[r2SCAN+rVV10 with HSE06 band edges] rhombohedral LaAlO₃ (101̄4)/orthorhombic LaFeO₃ (100) interface: valence band discontinuity ΔE_v (positive if higher in LaAlO₃) = -0.87 eV, conduction band discontinuity ΔE_c (positive if higher in LaAlO₃) = 0.72 eV
[hybrid DFT (HSE06)] chalcopyrite MgGeAs₂ (110)/tetragonal AlGaAs₂ (112) [zincblende (110)] interface, coincidence cell 2 (remark: not checked against measurements): valence band discontinuity ΔE_v (positive if higher in MgGeAs₂) = -0.04 eV, conduction band discontinuity ΔE_c (positive if higher in MgGeAs₂) = -0.28 eV
[r2SCAN+rVV10 with HSE06 band edges] orthorhombic SrH₂ (100)/monoclinic As₂Te₃ (001) interface: valence band discontinuity ΔE_v (positive if higher in SrH₂) = -1.76 eV, conduction band discontinuity ΔE_c (positive if higher in SrH₂) = 1.78 eV
[r2SCAN+rVV10 with HSE06 band edges] stannite Cu₂CdSnTe₄ (101)/rhombohedral Bi₂Te₂Se (0001) interface: valence band discontinuity ΔE_v (positive if higher in Cu₂CdSnTe₄) = 0.403 eV, conduction band discontinuity ΔE_c (positive if higher in Cu₂CdSnTe₄) = 0.618 eV
[r2SCAN+rVV10 with HSE06 band edges] I41/amd HfSiO4(101) on P-3m1 HfS2(0001): valence band discontinuity ΔE_v (positive if higher in HfSiO₄) = 0.0399 eV, conduction band discontinuity ΔE_c (positive if higher in HfSiO₄) = 5.48 eV
[r2SCAN+rVV10 with HSE06 band edges] tetragonal MgF₂ (110)/hexagonal CdS (101̄0) interface: valence band discontinuity ΔE_v (positive if higher in MgF₂) = -4.11 eV, conduction band discontinuity ΔE_c (positive if higher in MgF₂) = 3.33 eV
[r2SCAN+rVV10 with HSE06 band edges] hexagonal CuAlO₂ (101̄0)/cubic Ge (100) interface: valence band discontinuity ΔE_v (positive if higher in CuAlO₂) = -1.97 eV, conduction band discontinuity ΔE_c (positive if higher in CuAlO₂) = 0.865 eV
[r2SCAN+rVV10 with HSE06 band edges] zinc-blende ZnTe (111)B/trigonal Ge₂Sb₂Te₅ (0001) interface: valence band discontinuity ΔE_v (positive if higher in ZnTe) = 0.32 eV, conduction band discontinuity ΔE_c (positive if higher in ZnTe) = 2.02 eV
[r2SCAN+rVV10 with HSE06 band edges] cubic MgRh₂O₄ (100)/cubic NaBr (100) interface: valence band discontinuity ΔE_v (positive if higher in MgRh₂O₄) = 1.55 eV, conduction band discontinuity ΔE_c (positive if higher in MgRh₂O₄) = -0.666 eV
[r2SCAN+rVV10 with HSE06 band edges] P42/nmc ZrO2(101) on R-3m Bi2Se3(0001): valence band discontinuity ΔE_v (positive if higher in ZrO₂) = -2.34 eV
[r2SCAN+rVV10 with HSE06 band edges] R-3 Ba2BiSbO6(11-20) on P63/mmc MoSe2(0001): valence band discontinuity ΔE_v (positive if higher in Ba₂BiSbO₆) = -0.429 eV, conduction band discontinuity ΔE_c (positive if higher in Ba₂BiSbO₆) = 0.871 eV
[r2SCAN+rVV10 with HSE06 band edges] monoclinic Ag₂SiS₃ (001)/tetragonal BaTiO₃ (100) interface: valence band discontinuity ΔE_v (positive if higher in Ag₂SiS₃) = 2.04 eV, conduction band discontinuity ΔE_c (positive if higher in Ag₂SiS₃) = 1.26 eV
[r2SCAN+rVV10 with HSE06 band edges] cubic OsSi (100)/tetragonal Na₂HgO₂ (001) interface: valence band discontinuity ΔE_v (positive if higher in OsSi) = 0.80 eV, conduction band discontinuity ΔE_c (positive if higher in OsSi) = -1.19 eV
[r2SCAN+rVV10 with HSE06 band edges] rhombohedral NaTmS₂ (0001)/monoclinic In₆S₇ (101) interface (remark: 4f levels left out): valence band discontinuity ΔE_v (positive if higher in NaTmS₂) = -0.61 eV, conduction band discontinuity ΔE_c (positive if higher in NaTmS₂) = 1.85 eV
[r2SCAN+rVV10 with HSE06 band edges] tetragonal XeF₂ (101)/rhombohedral Ba₃Nb₂O₈ (011̄2) interface: valence band discontinuity ΔE_v (positive if higher in XeF₂) = -1.52 eV, conduction band discontinuity ΔE_c (positive if higher in XeF₂) = -3.83 eV
[r2SCAN+rVV10 with HSE06 band edges] HfO₂ (010) [Pbca]/trigonal SiO₂ (101̄0) interface: valence band discontinuity ΔE_v (positive if higher in HfO₂) = 0.51 eV, conduction band discontinuity ΔE_c (positive if higher in HfO₂) = -1.34 eV
[r2SCAN+rVV10 with HSE06 band edges] orthorhombic InGaN₂ (010) [wurtzite (10-10)]/orthorhombic BiVO₄ (010) interface: valence band discontinuity ΔE_v (positive if higher in InGaN₂) = 1.72 eV
[r2SCAN+rVV10 with HSE06 band edges] tetragonal Rb₂HgO₂ (001)/tetragonal AlGaAs₂ (001) [zincblende (100)] interface: valence band discontinuity ΔE_v (positive if higher in Rb₂HgO₂) = -2.64 eV, conduction band discontinuity ΔE_c (positive if higher in Rb₂HgO₂) = -1.00 eV
[r2SCAN+rVV10 with HSE06 band edges] Fm-3m Li2O(111) on P63/mmc BN(0001): valence band discontinuity ΔE_v (positive if higher in Li₂O) = 1.55 eV, conduction band discontinuity ΔE_c (positive if higher in Li₂O) = 2.70 eV
[r2SCAN+rVV10 with HSE06 band edges] cubic CdSe (111)A/rhombohedral Fe₂O₃ (0001) interface: valence band discontinuity ΔE_v (positive if higher in CdSe) = 1.42 eV, conduction band discontinuity ΔE_c (positive if higher in CdSe) = -0.63 eV
[r2SCAN+rVV10 with HSE06 band edges] trigonal Te (101̄0)/orthorhombic PbCl₂ (101) interface: valence band discontinuity ΔE_v (positive if higher in Te) = 2.71 eV, conduction band discontinuity ΔE_c (positive if higher in Te) = -1.13 eV
[r2SCAN+rVV10 with HSE06 band edges] tetragonal LiOH (001)/tetragonal BaSrTi₂O₆ (110) [perovskite (100)] interface: valence band discontinuity ΔE_v (positive if higher in LiOH) = -1.09 eV, conduction band discontinuity ΔE_c (positive if higher in LiOH) = 1.79 eV
[r2SCAN+rVV10 with HSE06 band edges] cubic CaS (100)/trigonal Rb₂PtC₂ (101̄0) interface: valence band discontinuity ΔE_v (positive if higher in CaS) = -2.84 eV, conduction band discontinuity ΔE_c (positive if higher in CaS) = -0.930 eV
[r2SCAN+rVV10 with HSE06 band edges] tetragonal KAgO (110)/orthorhombic AlInN₂ (110) [wurtzite (10-10)] interface: valence band discontinuity ΔE_v (positive if higher in KAgO) = -1.19 eV, conduction band discontinuity ΔE_c (positive if higher in KAgO) = -0.74 eV
[r2SCAN+rVV10 with HSE06 band edges] rhombohedral Bi₂Te₃ (0001)/rhombohedral ZnGeO₃ (0001) interface: valence band discontinuity ΔE_v (positive if higher in Bi₂Te₃) = 1.86 eV, conduction band discontinuity ΔE_c (positive if higher in Bi₂Te₃) = -2.34 eV
[r2SCAN+rVV10 with HSE06 band edges] cubic BaZrO₃ (110)/orthorhombic LaYO₃ (100) interface: valence band discontinuity ΔE_v (positive if higher in BaZrO₃) = -0.07 eV, conduction band discontinuity ΔE_c (positive if higher in BaZrO₃) = -1.75 eV
[r2SCAN+rVV10 with HSE06 band edges] cubic ZnSe (110)/tetragonal Ba₂CaWO₆ (001) interface: valence band discontinuity ΔE_v (positive if higher in ZnSe) = 1.46 eV, conduction band discontinuity ΔE_c (positive if higher in ZnSe) = -0.445 eV
[r2SCAN+rVV10 with HSE06 band edges] SiO₂ (101) [P4₁2₁2]/rhombohedral In₆WO₁₂ (0001) interface: valence band discontinuity ΔE_v (positive if higher in SiO₂) = -0.353 eV, conduction band discontinuity ΔE_c (positive if higher in SiO₂) = 3.48 eV
[r2SCAN+rVV10 with HSE06 band edges] tetragonal SrO₂ (001)/tetragonal Cu₂CdSiTe₄ (110) interface: valence band discontinuity ΔE_v (positive if higher in SrO₂) = -1.90 eV, conduction band discontinuity ΔE_c (positive if higher in SrO₂) = 1.66 eV
[r2SCAN+rVV10 with HSE06 band edges] orthorhombic Si₂N₂O (110)/trigonal TiS₂ (0001) interface: valence band discontinuity ΔE_v (positive if higher in Si₂N₂O) = -1.48 eV, conduction band discontinuity ΔE_c (positive if higher in Si₂N₂O) = 4.56 eV
[r2SCAN+rVV10 with HSE06 band edges] tetragonal AlGaAs₂ (001) [zincblende (100)]/orthorhombic GeSe (001) interface: valence band discontinuity ΔE_v (positive if higher in AlGaAs₂) = 0.20 eV, conduction band discontinuity ΔE_c (positive if higher in AlGaAs₂) = 0.62 eV
[r2SCAN+rVV10 with HSE06 band edges] orthorhombic CaNb₂O₄ (010)/ferroelectric orthorhombic HfO₂ (210) interface: valence band discontinuity ΔE_v (positive if higher in CaNb₂O₄) = 3.55 eV, conduction band discontinuity ΔE_c (positive if higher in CaNb₂O₄) = -0.401 eV